Computed values

| Formula | Space group | Case | Method | Theoretical band gap [eV] |
|---|---|---|---|---|
| hexagonal potassium hexafluorochromate(IV) | - | - | HSE06 | 3.28 |
| Pt1 S1 Si1 | Pca2_1 | under 5 GPa | HSE06 | 1.94 |
| F8 Sr1 Y2 | C2 | - | r2SCAN | 7.48 |
| Ac2 N6 P2 Zr1 | R-3m | - | HSE06 | 2.69 |